| Compound | Theory | Result |
|---|---|---|
| film of hexagonal NbN (10-12) on SrSnO3 (010), fit 2 | r²SCAN+rVV10 | minimum distance across the interface d_min 2.01 Å; dipole-induced potential shift at the interface 0.671 eV |
| P41212 SiO2(100) on F-43m ZnSe(110) | r²SCAN+rVV10 | minimum distance across the interface d_min 1.84 Å |
| film of Pd5B2 (11-1) on RbBr (100) | r²SCAN+rVV10 | minimum distance across the interface d_min 2.60 Å; dipole-induced potential shift at the interface 1.72 eV |
| film of MgAu (110) on KNdTe2 (10-14) | r²SCAN+rVV10 | minimum distance across the interface d_min 2.91 Å; dipole-induced potential shift at the interface 0.580 eV |
| film of ZnSnSb2 (100) on AgInTe2 (001), fit 2 | r²SCAN+rVV10 | closest atomic contact across the interface 2.69 Å |
| film of Ni3N (0001) on rhombohedral LaAlO3 (01-12) | r²SCAN+rVV10 | minimum distance across the interface d_min 1.86 Å |
| film of Bi (01-12) on PbS (100) | r²SCAN+rVV10 | minimum distance across the interface d_min 3.41 Å; dipole-induced potential shift at the interface 0.10 eV |
| film of Ag3Sn (100) on CaNb2O6 (100) | r²SCAN+rVV10 | minimum distance across the interface d_min 2.36 Å; dipole-induced potential shift at the interface 3.22 eV |
| I4/m Ti5Se4(100) on Pm-3m ScF3(110) | r²SCAN+rVV10 | minimum distance across the interface d_min 2.01 Å; dipole-induced potential shift at the interface -1.69 eV |
| film of NbB2 (10-11) on MgO (100) | r²SCAN+rVV10 | minimum distance across the interface d_min 2.47 Å; dipole-induced potential shift at the interface 1.57 eV |
| film of Cu3TaSe4 (110) on InGaAs2 (112) [zincblende (110)] | r²SCAN+rVV10 | minimum distance across the interface d_min 2.30 Å |
| film of HfH2 (112) on GeAsSe (001) | r²SCAN+rVV10 | minimum distance across the interface d_min 2.61 Å; dipole-induced potential shift at the interface -1.36 eV |
| film of VH2 (111) on Mg3Nb6O11 (0001) | r²SCAN+rVV10 | minimum distance across the interface d_min 2.01 Å; dipole-induced potential shift at the interface 1.17 eV |
| Fm-3m Ag(111) on R3m MoS2(0001) | r²SCAN+rVV10 | minimum distance across the interface d_min 2.81 Å; dipole-induced potential shift at the interface 0.0188 eV |
| film of CoGe (001) on AlInP2 (001) [zincblende (100)] | r²SCAN+rVV10 | minimum distance across the interface d_min 2.23 Å |
| P42/mnm GeO2(100) on Fd-3m Ge(100) | r²SCAN+rVV10 | minimum distance across the interface d_min 1.89 Å; dipole-induced potential shift at the interface 1.79 eV |